Simulation summary

Hf2VTaSi4 [Pmmm] was studied in rev-vdW-DF2, where its volume of the conventional unit cell equals 127.7 Å³ and its number of formula units Z equals 1.
Within PET-OMat-S (machine-learned potential), Ca₃SrO₄ [Pm3̄m] is found to have a volume of the conventional unit cell (8 atoms) of 121.0 Å³ and a volume per atom of 15.13 Å³.
Within r2SCAN+D3(BJ), Ag₂Na₃F₄Br [Cm] is found to have a volume of the conventional unit cell of 312.2 Å³ and a number of atoms in the cell of 20.
Rh₆CaSiSb₃ [P6̄m2] was studied in DFT (r2SCAN), where its volume of the conventional unit cell equals 187.7 Å³, its number of atoms in the cell equals 11 and its volume per atom equals 17.06 Å³.
Sb4As2TeSe3 [Cm] was studied in r2SCAN+D3(BJ), where its volume of the conventional unit cell equals 550.3 Å³ and its number of formula units Z equals 2.
ScIn3S6 [R3] was studied in r2SCAN+rVV10, where its volume of the conventional unit cell (hexagonal axes, Z = 3) equals 655.2 Å³.
Within r2SCAN+rVV10, Sr₃B₂O₆ [R3̄c] is found to have a volume of the conventional unit cell (hexagonal axes) of 875.8 Å³, a number of atoms in the cell of 66 and a volume per atom of 13.27 Å³.
GaPd₂Mn [Fm3̄m] was studied in DFT (r2SCAN), where its volume of the conventional unit cell equals 234.3 Å³ and its number of atoms in the cell equals 16.
Pt₃NiCa₂ [R3̄m] was studied in AM05, where its volume of the conventional unit cell (hexagonal axes) equals 311.7 Å³ and its number of atoms in the cell equals 18.
Within DFT (PBE), Ga₂Pd₆Si [P6̄2m] is found to have a volume of the conventional unit cell of 135.1 Å³ and a number of formula units Z of 1.
Within hybrid DFT (HSE06), Hf2O [P-3m1] is found to have a volume of the conventional unit cell of 46.05 Å³ and a number of atoms in the cell of 3.
Cr3P2 [Pnma] was studied in DFT (r2SCAN), where its volume of the conventional unit cell (20 atoms) equals 276.2 Å³.